[r²SCAN] Rb3Li2ZnF9 (P-3m1): Im ε_inter at ħω = 3 eV = 2.1, Im ε_inter at ħω = 5 eV = 0.00
[r²SCAN] Ba2ZrTiN4 (P4mm): maximum longitudinal piezoelectric stress coefficient = 0.95 C/m², piezoelectric coefficient d33 maximized over crystal orientation = 12.9 pC/N, maximum piezoelectric strain constant in shear = 13.5 pC/N, absolute value of the hydrostatic piezoelectric charge coefficient = 3.4 pC/N, maximum longitudinal piezoelectric voltage coefficient = 63.3 mV m/N, square of the maximum thickness-mode electromechanical coupling factor = 3.7 %
[r2SCAN+rVV10] P42/mnm MgF2(110) on Fd-3m Si(110): work of separation = 0.83 J/m², shortest interatomic distance across the interface = 1.79 Å, interfacial dipole = -0.43 eV
[r2SCAN+rVV10] K3NdTb2S6 (C2/m): electron effective mass mn* (density of states) = 1.4 m0, effective density of states at the conduction band edge at 300 K = 4.1e+19 cm⁻³, spacing of the two lowest CBs = 0.46 eV, effective hole mass = 0.91 m0, m*_DOS,h = 1.7 m0, effective valence band density of states (300 K) = 5.4e+19 cm⁻³
[r²SCAN] LaCu2P2 (P4/nmm), (100) surface, 8.4 Å film: average nearest-neighbor distance = 2.482 Å, slab thickness between the outermost nuclei = 6.865 Å, shortest interatomic contact = 2.337 Å
[r²SCAN] As3 La2 Rh4 Zr1 (P-4m2, #115): formation energy = -1.1 eV/atom
[r2SCAN+D3(BJ)-ATM] C7H4F2Se (P2_1/m, #11): formation energy = -0.2 eV/atom
[r²SCAN] CsRu(SO4)2 (R-3): size of the Ru NMR quadrupolar coupling CQ = 196 MHz, highest Ru NQR frequency = 58.9 MHz, S-site Vzz = -2.81 ×10²¹ V/m², asymmetry parameter of the electric field gradient at S = 0.00, size of the S NMR quadrupolar coupling CQ = 4.72 MHz, highest S NQR frequency = 2.36 MHz
[r2SCAN+rVV10] La1 S1 Sb1 (P4/nmm, #129): formation energy = -1.8 eV/atom
[r2SCAN with HSE06 band edges] scheelite YNbO4, Co_Nb (remark: further charges may be stable): (−1/−2) defect level above the top of the valence band = 2.57 eV, (−1/−2) defect level below the bottom of the conduction band = 2.89 eV, (−2/−3) defect level above the top of the valence band = 3.26 eV, (−2/−3) defect level below the bottom of the conduction band = 2.20 eV
[r2SCAN+rVV10] Ga1 In1 S1 Se1 (P-3m1, #164): compression modulus = 32 GPa
[strained cells' stresses (r2SCAN)] Cd1 Si1 Te4 Tl2 (I-42m, #121), temperature: 600, bands: hse06, carriers: electrons, doping: 19: longitudinal (P-wave) modulus fed into AMSET = 39 GPa